At the r2SCAN meta-GGA level, IrP2 in P21/c shows a theoretical lowest direct energy gap with spin–orbit effects of 1.63 eV.